DFT results

compound	space group	method	unit-cell volume [Å³]	number of atoms in the cell
Ru2AlSi	Fm-3m	r2SCAN+rVV10	201.0	16